a dielectric-dependent hybrid with spin–orbit coupling predicts that the β-(AlxGa1−x)2O3 (x = 0.75)/β-(AlxGa1−x)2O3 (x = 0.375) interface on β-Al1.5Ga0.5O3(010) (remark: this method failed a lab check: barrier for holes) has a valence-band offset (first layer minus the second layer) of -0.151 eV.